Crystal; Space group; Theory; Result
Al3Ga2Sb5; C2; DFT-LDA; "unit-cell volume 562.9 Å³; number of formula units Z 2"
Nb2Mo7C6O2N2; P63/mmc; r²SCAN; "unit-cell volume 407.0 Å³; number of formula units Z 2"
AgYOSe; R-3m; r²SCAN; unit-cell volume (hexagonal axes, Z = 6) 447.5 Å³
GaSe; Cm; r2SCAN+D3(BJ)-ATM; "unit-cell volume (Z = 4) 197.9 Å³; volume per atom 24.73 Å³"
Bi2In2LuAs; P-6m2; DFT-LDA; unit-cell volume (6 atoms) 208.2 Å³
AlGa2; I4/mmm; GGA-PBE; "unit-cell volume 107.5 Å³; number of atoms in the cell 6; volume per atom 17.92 Å³"
W7CuY16O48; P1; r²SCAN; "unit-cell volume 931.0 Å³; number of formula units Z 1; volume per atom 12.93 Å³"
TiZr2MgN4; P4_2/mmc; r²SCAN; unit-cell volume (Z = 2) 176.3 Å³
ReZnSr2O6; I4/m; r²SCAN; "unit-cell volume 247.6 Å³; number of formula units Z 2"
FeCrGe3; P-4c2; r²SCAN; unit-cell volume (20 atoms) 293.6 Å³
LaAl(BO3)2; R-3; r²SCAN; "unit-cell volume (hexagonal axes) 316.2 Å³; number of formula units Z 3"
GaNiBi2O6; P4mm; r2SCAN+U; "unit-cell volume 123.7 Å³; number of formula units Z 1"